Calculated properties

HSE06+SOC gives n-type conduction in tetragonal Ruddlesden-Popper Sr3Hf2O7 a maximum power factor per unit relaxation time (PF/τ) at room temperature of 5.7 ×10¹⁰ W/(m K² s), a maximum power factor per unit relaxation time (PF/τ) at 600 K of 15 ×10¹⁰ W/(m K² s) and a maximum power factor per unit relaxation time (PF/τ) at 900 K of 32 ×10¹⁰ W/(m K² s).

r2SCAN with HSE06 band edges predicts that the ZrZn2/InP(110) interface (remark: this method failed its lab check) has an electron barrier height of 0.17 eV and a hole barrier height of 1.17 eV.

r²SCAN predicts that a (101)-oriented surface of tetragonal Zn2BeWN4 (No. 82) has a surface energy per unit area of 1.6 J/m2.

PBEsol+DMFT gives delafossite PdCoO2 (R-3m) (-1.6% biaxial strain in the (10-10) plane) a maximum long-time d-shell magnetic moment in the paramagnetic phase of 0.083 μ_B, a maximum instantaneous local moment of a d shell of 1.028 μ_B and an effective mass enhancement of 1.216.

r²SCAN predicts that Sr2GdO4 (Pbam) has a bulk modulus of 98 GPa.

r2SCAN+rVV10 predicts that P41212 Ti5Si4(100) on F-43m AlSb(110) has a shortest distance across the interface of 2.50 Å and an interface dipole barrier of -0.852 eV.

r2SCAN+rVV10 predicts that monoclinic KCeBr4 (No. 12) has an electron mass parallel to the b-axis of 7.5 m_e.

r2SCAN with HSE06 band edges gives a Ni vacancy defect in zirconium nickel stannide half-Heusler (at the defect's most favorable μ limit) a formation energy in the 0 charge state with the Fermi level at the valence band maximum of 1.03 eV.

r2SCAN+rVV10 predicts that a single tin impurity atom in monoclinic Ti3Te4 (No. 12) (remark: it replaces Te; with a chemical potential of -1.14 eV for the replaced atom) has a solution energy relative to the elemental solute of 0.53 eV.

r2SCAN+rVV10 gives Pb4SBr6 (Cm) a V_zz(S) of -8.56 ×10²¹ V/m², an asymmetry parameter of the electric field gradient at S of 0.29, a modulus of the sulfur nuclear quadrupole coupling e²Qq/h of 14.4 MHz and a position of the highest-frequency peak in the sulfur NQR spectrum of 7.28 MHz.

r2SCAN+rVV10 predicts that the (311) surface of zinc-blende GaAs (F-43m) has a surface energy per unit area of 1.0 J/m2. Experimentally, GaAs (zinc-blende, F-43m) has a surface energy of 0.86 J/m² ((110) face).

r2SCAN+U predicts that rhombohedral Na3Li3MnCl8 (No. 166) has a hull distance of 9 meV atom⁻¹ and a volumetric mass density of 2.30 g cm⁻³.

r2SCAN+rVV10 gives rhombohedral Ag2TeCl6 (No. 148) a hull distance of 21 meV atom⁻¹, an atomisation energy per atom of 2.58 eV per atom, a volumetric mass density of 4.11 g cm⁻³ and an E_form (SOC) of -0.716 eV per atom.

r²SCAN gives orthorhombic lanthanum lutetium oxide (LaLuO3) (No. 62) a V_zz(La) of -14.8 ×10²¹ V/m², an asymmetry parameter of the electric field gradient at La of 0.42, a modulus of the lanthanum nuclear quadrupole coupling e²Qq/h of 73.8 MHz, a position of the highest-frequency peak in the lanthanum NQR spectrum of 15.5 MHz, a V_zz(Lu) of 6.09 ×10²¹ V/m² and an asymmetry parameter of the electric field gradient at Lu of 0.65.

r2SCAN+rVV10 with HSE06 band edges predicts that P21/c TaON(100) on Fm-3m MgS(100) has a valence band offset ΔE_v (positive if lower in MgS) of -0.173 eV and a conduction band offset ΔE_c (positive if lower in MgS) of -0.931 eV.

r2SCAN+rVV10 gives monoclinic Ag2In2Te3S (No. 5) a shear modulus μ of 13.7 GPa, an elastic modulus (E) of 37.3 GPa, a Poisson ratio (ν) of 0.36, a volumetric mass density of 5.79 g cm⁻³, a bulk modulus −V(∂P/∂V) of 44.7 GPa and a universal anisotropy of 1.1.

HSE gives a Mg dopant on a Ga site in monoclinic ScGa3N4 (No. 8) (site 2a: 0.24 0 0.9) a charge-state transition level (2+/3+) referenced to the VBM of 0.10 eV, a charge-state transition level (2+/3+) under the CBM of 3.29 eV, a charge-state transition level (−/0) referenced to the VBM of 0.47 eV and a charge-state transition level (−/0) under the CBM of 2.91 eV.

r2SCAN+rVV10 gives rhombohedral Bi3Te4 (No. 166) a single-layer strain on separation from the parent crystal of -0.9 %, a repeat distance per layer in the bulk of 13.22 Å and a closest atomic contact between neighboring layers of 3.75 Å.

r²SCAN gives monoclinic Mg2ZnGeO4 (No. 12) an onset energy of strong light absorption (abs. coeff. 10/μm) of 3.028 eV, a reflectance at 589 nm of 16.90 %, an index of refraction at 589 nm of 2.396, an extinction coefficient at 589 nm of 0.000, an index of refraction at 193 nm of 2.081 and an extinction coefficient at 193 nm of 1.301.

r²SCAN predicts that rhombohedral Nb3Fe8Ir (No. 160) has an electron occupation of the 4d subshell per niobium atom of 4.3, an occupied Nb 4d band center relative to the Fermi level of -2.58 eV, an electron occupation of the 3d subshell per iron atom of 6.7, an occupied Fe 3d band center relative to the Fermi level of -2.67 eV, an electron occupation of the 5d subshell per iridium atom of 8.0 and an occupied Ir 5d band center relative to the Fermi level of -3.11 eV.

HSE06+SOC gives Cu2ZnSiTeSe3 (Cm) an undoped thermopower at 900 K with ∇T along the direction of best electrical conduction of -238 μV K⁻¹, a 900 K undoped thermopower along the axis of second-highest σ of -449 μV K⁻¹ and an undoped Seebeck coefficient along the third-best conducting direction at 900 K of -647 μV K⁻¹.

r2SCAN+U with the gap of HSE06, with independent particles predicts that Li4Co3Sn3Sb2O16 (Cm) (gap: HSE06, wavelength: 193, period: 100, width: 30, height: 150) has a n (film, λ = 193 nm) of 2.11 and a k (film, λ = 193 nm) of 0.50.

r²SCAN gives orthorhombic Ta2Mn21C6 (No. 42) an absolute local spin moment on Ta including SOC of 0.48 μ_B and a net spin magnetisation including spin-orbit coupling of 28.14 μB per formula unit.

r2SCAN+rVV10 with HSE06 band edges predicts that antisite Zn on the P sublattice in orthorhombic Sr2ZnP2 (No. 36) (at (0, 0.17, 0.72) on Wyckoff site 4a, growth optimized to form this defect) (remark: further charges may be stable) has a formation energy in the +3 charge state with the Fermi level at the valence band maximum of 0.58 eV, a formation energy in the +2 charge state with the Fermi level at the valence band maximum of 0.87 eV, a formation energy in the +1 charge state with the Fermi level at the valence band maximum of 1.09 eV, a formation energy in the 0 charge state with the Fermi level at the valence band maximum of 1.72 eV, a formation energy in the -1 charge state with the Fermi level at the valence band maximum of 2.67 eV and a formation energy in the -2 charge state with the Fermi level at the valence band maximum of 4.13 eV.

r2SCAN with independent particles and HSE06's gap, where absorption reaches 1 per μm predicts that hexagonal calcium zinc oxysulfide (CaZnOS) (No. 186) (gap: HSE06, wavelength: 589, thickness: 500) has a photon energy at α = 1 × 10⁴ cm⁻¹ of 4.07 eV.

r2SCAN+rVV10 gives rhombohedral Rb3PaU3Te8 (No. 166) a V_zz(Rb) of -2.94 ×10²¹ V/m², an asymmetry parameter of the electric field gradient at Rb of 0.30, a modulus of the rubidium nuclear quadrupole coupling e²Qq/h of 9.49 MHz and a position of the highest-frequency peak in the rubidium NQR spectrum of 4.82 MHz.

GGA-PBEsol gives rhombohedral SnPb3Se3Te (No. 160) a min. optical phonon freq. at Γ (imag. as negative) of 32.60 cm-1.

r²SCAN gives orthorhombic VMoC (No. 18) a volumetric mass density of 7.58 g cm⁻³, an energy above the convex hull of competing phases of 48 meV atom⁻¹, an atomisation energy per atom of 6.35 eV per atom and a N(E_F) of 0.56 per eV per atom.

PET-MAD-S 1.6 (machine-learned potential) predicts that monoclinic TiTa2W4 (No. 12) has an isotropic shear modulus μ (Hill approximation) of 78.37 GPa, a Young's modulus (Voigt–Reuss–Hill average) of 205.3 GPa, a Voigt-Reuss-Hill Poisson ratio ν_VRH of 0.310, a polycrystalline longitudinal sound velocity of 4.169 km s⁻¹, a polycrystalline shear wave velocity of 2.189 km s⁻¹ and a Debye temperature Θ_D from the average sound velocity of 285.6 K.

r²SCAN predicts that tetragonal Nb4NiSi (No. 124) has a modulus of the nickel nuclear quadrupole coupling e²Qq/h of 12.0 MHz, a position of the highest-frequency peak in the nickel NQR spectrum of 5.98 MHz, a V_zz(Si) of 3.69 ×10²¹ V/m² and an asymmetry parameter of the electric field gradient at Si of 0.00.

r²SCAN predicts that tetragonal Ta2Fe5AlB2 (No. 127) has a bulk modulus −V(∂P/∂V) of 274 GPa.

r²SCAN predicts that melt-quenched amorphous Hf27Zr4.4Y2.4O66.3 (remark: a learned potential made the glass) has a static dielectric constant ε_0 of 18.901.